Calculated properties

When orthorhombic KCrF₄ (Cmcm) is calculated with r2SCAN+U, the mean Bader charge (K) is 0.91 e, the mean Bader charge (Cr) is 2.09 e and the mean Bader charge (F) is -0.75 e.
When hexagonal Hf₆Sn₂B (P6̄2m) is calculated with DFT (r2SCAN), the mean Bader charge (Hf) is 0.93 e, the mean Bader charge (Sn) is -1.73 e and the mean Bader charge (B) is -2.11 e.
We ran r2SCAN+rVV10 on orthorhombic yttrium(III) telluride (Fddd) and found that its mean Bader charge (Y) is 1.86 e and its mean Bader charge (Te) is -1.24 e.
When monoclinic LiSrGdS₃ (C2/m) is calculated with DFT (r2SCAN), the mean Bader charge (Li) is 0.90 e, the mean Bader charge (Sr) is 1.55 e, the mean Bader charge (Gd) is 1.92 e and the mean Bader charge (S) is -1.46 e.
When trigonal Sm₂O₂Se (P3̄m1) is calculated with DFT (r2SCAN), the mean Bader charge (Sm) is 2.08 e, the mean Bader charge (O) is -1.41 e and the mean Bader charge (Se) is -1.34 e.
When triclinic C₁₂H₈Cu₃N₁₄O₆ (P1̄) is calculated with r2SCAN+rVV10, the mean Bader charge (Cu) is 1.17 e, the mean Bader charge (C) is 0.45 e, the mean Bader charge (O) is -1.03 e, the mean Bader charge (N) is -0.27 e and the mean Bader charge (H) is 0.14 e.
We ran DFT (r2SCAN) on Y4TiRh5 (P4/mmm) and found that its mean Bader charge (Y) is 1.60 e, its mean Bader charge (Ti) is 1.49 e and its mean Bader charge (Rh) is -1.57 e.
We ran DFT (r2SCAN) on cubic MgZrAgZn (F4̄3m) and found that its mean Bader charge (Mg) is 1.56 e, its mean Bader charge (Zr) is 1.34 e, its mean Bader charge (Ag) is -1.66 e and its mean Bader charge (Zn) is -1.23 e.
When La6P5Se (C2/m) is calculated with r2SCAN+rVV10, the mean Bader charge (La) is 1.69 e, the mean Bader charge (P) is -1.76 e and the mean Bader charge (Se) is -1.37 e.
We ran DFT (r2SCAN) on Nb4GaC2N (P-6m2) and found that its mean Bader charge (Nb) is 1.54 e, its mean Bader charge (Ga) is -0.68 e, its mean Bader charge (C) is -1.90 e and its mean Bader charge (N) is -1.66 e.
When monoclinic C₈H₁₆I₄O₄U (P2₁/c) is calculated with r2SCAN+rVV10, the mean Bader charge (U) is 2.18 e, the mean Bader charge (H) is 0.06 e, the mean Bader charge (C) is 0.44 e, the mean Bader charge (O) is -1.13 e and the mean Bader charge (I) is -0.55 e.
We ran r2SCAN+rVV10 on tetragonal Rb₂NpS₄ (I4/mmm) and found that its mean Bader charge (Rb) is 0.84 e, its mean Bader charge (Np) is 1.98 e and its mean Bader charge (S) is -0.91 e.
We ran DFT (r2SCAN) on cubic CaYB₁₂ (Fm3̄m) and found that its mean Bader charge (Ca) is 1.54 e, its mean Bader charge (Y) is 1.98 e and its mean Bader charge (B) is -0.29 e.
We ran DFT (r2SCAN) on orthorhombic HfTi₆Sn (Amm2) and found that its mean Bader charge (Hf) is -0.26 e, its mean Bader charge (Ti) is 0.33 e and its mean Bader charge (Sn) is -1.70 e.
We ran r2SCAN+rVV10 on orthorhombic BaCu₂ZrSe₄ (I222) and found that its mean Bader charge (Ba) is 1.50 e, its mean Bader charge (Cu) is 0.29 e, its mean Bader charge (Zr) is 1.94 e and its mean Bader charge (Se) is -1.01 e.
We ran DFT (r2SCAN) on TmZnSn2 (P4/nmm) and found that its mean Bader charge (Tm) is 1.47 e, its mean Bader charge (Zn) is -0.19 e and its mean Bader charge (Sn) is -0.64 e.
When monoclinic BaAgScSe₃ (P2₁/m) is calculated with r2SCAN+rVV10, the mean Bader charge (Ag) is 0.16 e, the mean Bader charge (Ba) is 1.45 e, the mean Bader charge (Sc) is 1.81 e and the mean Bader charge (Se) is -1.14 e.
We ran DFT (r2SCAN) on monoclinic Ba₂Au₂In₃ (C2/m) and found that its mean Bader charge (Ba) is 1.20 e, its mean Bader charge (Au) is -1.13 e and its mean Bader charge (In) is -0.05 e.
We ran DFT (r2SCAN) on orthorhombic Mg₁₄GaSn (Amm2) and found that its mean Bader charge (Ga) is -1.95 e and its mean Bader charge (Sn) is -2.63 e.
We ran r2SCAN+U on monoclinic FeTi(PO₄)₂ (P2₁/m) and found that its mean Bader charge (Fe) is 1.57 e, its mean Bader charge (Ti) is 2.44 e, its mean Bader charge (P) is 3.88 e and its mean Bader charge (O) is -1.47 e.
When LaYPdAu (Amm2) is calculated with DFT (r2SCAN), the mean Bader charge (La) is 1.45 e, the mean Bader charge (Y) is 1.67 e, the mean Bader charge (Pd) is -1.49 e and the mean Bader charge (Au) is -1.63 e.
We ran DFT (r2SCAN) on CaYZnAl (F-43m) and found that its mean Bader charge (Ca) is 1.29 e, its mean Bader charge (Y) is 1.41 e, its mean Bader charge (Zn) is -1.10 e and its mean Bader charge (Al) is -1.60 e.
When cubic BaSrCaFeO₆ (F4̄3m) is calculated with r2SCAN+U, the mean Bader charge (Ba) is 1.58 e, the mean Bader charge (Sr) is 1.65 e, the mean Bader charge (Ca) is 1.54 e, the mean Bader charge (Fe) is 2.03 e and the mean Bader charge (O) is -1.13 e.
We ran DFT (r2SCAN) on monoclinic Ti₂Pd₂Pt₅ (C2/m) and found that its mean Bader charge (Ti) is 1.64 e, its mean Bader charge (Pd) is -0.19 e and its mean Bader charge (Pt) is -0.58 e.
We ran DFT (r2SCAN) on Ta4W3Fe (Pmmm) and found that its mean Bader charge (Ta) is 0.73 e, its mean Bader charge (W) is -0.75 e and its mean Bader charge (Fe) is -0.69 e.
We ran DFT (r2SCAN) on orthorhombic Gd₂Co₂Al (Immm) and found that its mean Bader charge (Gd) is 1.26 e, its mean Bader charge (Co) is -1.35 e and its mean Bader charge (Al) is 0.17 e.
When orthorhombic AlP₃N₃Cl₉ (Pmn2₁) is calculated with r2SCAN+rVV10, the mean Bader charge (Al) is 2.47 e, the mean Bader charge (P) is 3.35 e, the mean Bader charge (N) is -2.15 e and the mean Bader charge (Cl) is -0.67 e.
When tetragonal SrPd₈Zn₄ (I4/mmm) is calculated with DFT (r2SCAN), the mean Bader charge (Sr) is 1.38 e, the mean Bader charge (Pd) is -0.36 e and the mean Bader charge (Zn) is 0.37 e.
We ran r2SCAN+rVV10 on orthorhombic C₁₂H₈INO₂ (Fdd2) and found that its mean Bader charge (C) is -0.01 e, its mean Bader charge (H) is 0.08 e, its mean Bader charge (O) is -0.51 e, its mean Bader charge (N) is 0.33 e and its mean Bader charge (I) is 0.17 e.
When tetragonal ScMgRh₅P₂ (P4/mmm) is calculated with DFT (r2SCAN), the mean Bader charge (Sc) is 1.74 e, the mean Bader charge (Mg) is 1.62 e, the mean Bader charge (Rh) is -0.59 e and the mean Bader charge (P) is -0.21 e.
We ran DFT (r2SCAN) on tetragonal TmCo₂B₂C (I4/mmm) and found that its mean Bader charge (Tm) is 1.83 e, its mean Bader charge (Co) is -0.04 e, its mean Bader charge (B) is 0.37 e and its mean Bader charge (C) is -2.50 e.
When weberite-type La₃TaO₇ is calculated with DFT (r2SCAN), the mean Bader charge (La) is 2.16 e, the mean Bader charge (Ta) is 3.03 e and the mean Bader charge (O) is -1.36 e.